Calculated properties

Crystal; Space group; Method; Result
HfAgYS4; Imma, no. 74; r2SCAN meta-GGA; "electric field gradient Vzz at Ag 0.90 ×10²¹ V/m²; electric field gradient asymmetry η at the silver nucleus 0.18; electric field gradient Vzz at Y 3.49 ×10²¹ V/m²; electric field gradient asymmetry η at the yttrium nucleus 0.90; electric field gradient Vzz at Hf -9.08 ×10²¹ V/m²; electric field gradient asymmetry η at the hafnium nucleus 0.23"
Ga4IrMg; Pmma, no. 51; r2SCAN meta-GGA; "electric field gradient Vzz at Mg -2.17 ×10²¹ V/m²; electric field gradient asymmetry η at the magnesium nucleus 0.48; absolute value of the nuclear quadrupole coupling constant of magnesium 10.4 MHz; frequency of the uppermost Mg NQR line 3.00 MHz"
Zn3SeS2; Cc; r2SCAN meta-GGA; "electric field gradient Vzz at Se -1.10 ×10²¹ V/m²; electric field gradient asymmetry η at the selenium nucleus 0.34"
Cs2PbO6H6; R-3, no. 148; r2SCAN meta-GGA; "electric field gradient Vzz at O -11.9 ×10²¹ V/m²; electric field gradient asymmetry η at the oxygen nucleus 0.89; absolute value of the nuclear quadrupole coupling constant of oxygen 7.36 MHz; frequency of the uppermost O NQR line 1.98 MHz; electric field gradient Vzz at H 3.95 ×10²¹ V/m²; electric field gradient asymmetry η at the hydrogen nucleus 0.04"
Sr2GeTe4; P21/m, no. 11; r2SCAN+rVV10; "electric field gradient Vzz at Ge 1.98 ×10²¹ V/m²; electric field gradient asymmetry η at the germanium nucleus 0.85; absolute value of the nuclear quadrupole coupling constant of germanium 9.41 MHz; frequency of the uppermost Ge NQR line 1.47 MHz"
Zn4Ti3; P63/m, no. 176; r2SCAN meta-GGA; "electric field gradient Vzz at Ti -1.39 ×10²¹ V/m²; electric field gradient asymmetry η at the titanium nucleus 0.00; absolute value of the nuclear quadrupole coupling constant of titanium 8.30 MHz; frequency of the uppermost Ti NQR line 1.78 MHz"
TcBaTl2I8; P-1, no. 2; r2SCAN+rVV10; "electric field gradient Vzz at Tc -6.03 ×10²¹ V/m²; electric field gradient asymmetry η at the technetium nucleus 0.91; absolute value of the nuclear quadrupole coupling constant of technetium 18.8 MHz; frequency of the uppermost Tc NQR line 2.91 MHz"
AgPH2S4; P1, no. 1; r2SCAN meta-GGA; "electric field gradient Vzz at Ag -4.14 ×10²¹ V/m²; electric field gradient asymmetry η at the silver nucleus 0.67; electric field gradient Vzz at P -5.08 ×10²¹ V/m²; electric field gradient asymmetry η at the phosphorus nucleus 0.66"
Cs5SbS4Br2; Amm2, no. 38; r2SCAN+rVV10; "electric field gradient Vzz at Sb 1.10 ×10²¹ V/m²; electric field gradient asymmetry η at the antimony nucleus 0.83; absolute value of the nuclear quadrupole coupling constant of antimony 14.4 MHz; frequency of the uppermost Sb NQR line 3.92 MHz; electric field gradient Vzz at Br -3.67 ×10²¹ V/m²; electric field gradient asymmetry η at the bromine nucleus 0.13"
RuBi2AgO6; R3, no. 146; r2SCAN meta-GGA; "electric field gradient Vzz at Ag 12.9 ×10²¹ V/m²; electric field gradient asymmetry η at the silver nucleus 0.20; electric field gradient Vzz at Ru 1.95 ×10²¹ V/m²; electric field gradient asymmetry η at the ruthenium nucleus 0.15; absolute value of the nuclear quadrupole coupling constant of ruthenium 21.7 MHz; frequency of the uppermost Ru NQR line 6.49 MHz"
BaAuSi; P213; r2SCAN meta-GGA; "electric field gradient Vzz at Ba -3.46 ×10²¹ V/m²; electric field gradient asymmetry η at the barium nucleus 0.00; absolute value of the nuclear quadrupole coupling constant of barium 19.8 MHz; frequency of the uppermost Ba NQR line 9.89 MHz; electric field gradient Vzz at Si -0.18 ×10²¹ V/m²; electric field gradient asymmetry η at the silicon nucleus 0.00"
Ta2BS; P63/mmc, no. 194; r2SCAN meta-GGA; "electric field gradient Vzz at Ta 4.32 ×10²¹ V/m²; electric field gradient asymmetry η at the tantalum nucleus 0.00; absolute value of the nuclear quadrupole coupling constant of tantalum 331 MHz; frequency of the uppermost Ta NQR line 70.9 MHz; electric field gradient Vzz at B 0.28 ×10²¹ V/m²; electric field gradient asymmetry η at the boron nucleus 0.00"